amorphous carbon-hydrogen (95 at.% C and 5 at.% H, density 3.186 g/cm³) was studied in r2SCAN+rVV10 (remark: a learned potential made the glass), where its Young's modulus (Y) equals 782.107 GPa, its mean number of nearest neighbours equals 3.791, its mean bond length equals 1.525 Å, its ΔE<sub>f</sub> equals 0.549 eV per atom and its hydrostatic stress (compression positive) equals 11.832 GPa.
amorphous Si79C13H8 at 2.347 g/cm³ was studied in r2SCAN+rVV10 (remark: a learned potential made the glass), where its Young's modulus (Y) equals 127.963 GPa, its mean bond length equals 2.246 Å, its ΔE<sub>f</sub> equals 0.251 eV per atom and its hydrostatic stress (compression positive) equals -1.440 GPa.
Sr<sub>2</sub>Cu<sub>4</sub>GeP<sub>3</sub> (No. 115) was studied in r²SCAN, where its Young's modulus (Y) equals 114 GPa, its Poisson's ratio equals 0.29, its calculated density equals 5.78 g cm⁻³ and its inverse volume compressibility equals 90.8 GPa.
Within r2SCAN+rVV10, amorphous B-Si (47 at.% Si, balance B, density 2.179 g/cm³) (remark: a learned potential made the glass) is found to have a Young's modulus (Y) of 143.295 GPa, a mean number of nearest neighbours of 4.840, a mean bond length of 2.033 Å, a ΔE<sub>f</sub> of 0.316 eV per atom and a hydrostatic stress (compression positive) of -5.498 GPa.
Within r2SCAN+rVV10, amorphous C-N-Si (27 at.% N and 20 at.% Si, balance C, density 3.070 g/cm³) (remark: a learned potential made the glass) is found to have a Young's modulus (Y) of 356 GPa, a mean number of nearest neighbours of 3.40, a mean bond length of 1.601 Å, a ΔE<sub>f</sub> of -0.0427 eV per atom and a hydrostatic stress (compression positive) of 11 GPa.
amorphous Si58N26H16 at 2.060 g/cm³ was studied in r2SCAN+rVV10 (remark: a learned potential made the glass), where its Young's modulus (Y) equals 92.950 GPa, its mean number of nearest neighbours equals 3.651, its mean bond length equals 2.056 Å, its ΔE<sub>f</sub> equals -0.315 eV per atom and its hydrostatic stress (compression positive) equals -2.120 GPa.